First-principles data

r²SCAN run on ScMg3Ir8 in P3m1 finished: interband ε2 (0.5 eV) = 36, interband ε2 (0.75 eV) = 41, interband ε2 (1 eV) = 49, interband ε2 (1.25 eV) = 49, interband ε2 (1.5 eV) = 48, interband ε2 (2 eV) = 33
r²SCAN run on Sc₅Ir₆In in Immm finished: interband ε2 (3 eV) = 7.5, interband ε2 (5 eV) = 17